Calculated properties

## perovskite praseodymium scandate
DFT-LDA results
volume of the conventional unit cell: 251.6 Å³
number of atoms in the cell: 20